F incorporated on the S sublattice (FS) in Cu2CdSiS4 [Pmn21] (Wyckoff position 4b at (0.22, 0.84, 0.87), most favourable chemical potential limit for the defect) was studied in r2SCAN with HSE06 band edges, where its energy of formation for net charge +1 with the electron chemical potential at the VBM equals 0.33 eV and its energy of formation for net charge -1 with the electron chemical potential at the VBM equals 4.09 eV.
A S vacancy (VS) in galena (PbS) [Fm-3m] (in the growth regime where the defect forms most readily) was studied in r2SCAN+rVV10 with HSE06 band edges (remark: further charges may be stable), where its energy of formation for net charge +2 with the electron chemical potential at the VBM equals -0.07 eV, its energy of formation for net charge +1 with the electron chemical potential at the VBM equals 0.59 eV and its energy of formation for net charge 0 with the electron chemical potential at the VBM equals 1.22 eV.
A Sc-on-In antisite (ScIn) in scandium indium selenide (ScInSe2) [R3m] (in the growth regime where the defect forms most readily) was studied in r2SCAN+rVV10 with HSE06 band edges (remark: further charges may be stable), where its energy of formation for net charge +2 with the electron chemical potential at the VBM equals 2.21 eV, its energy of formation for net charge +1 with the electron chemical potential at the VBM equals 2.09 eV and its energy of formation for net charge 0 with the electron chemical potential at the VBM equals 2.18 eV.
Within r2SCAN with HSE06 band edges, interstitial Ag (Ag_i) in Ag10Si3S11 [P-1] (in the growth regime where the defect forms most readily) is found to have an energy of formation for net charge +1 with the electron chemical potential at the VBM of -0.36 eV and an energy of formation for net charge 0 with the electron chemical potential at the VBM of 1.62 eV.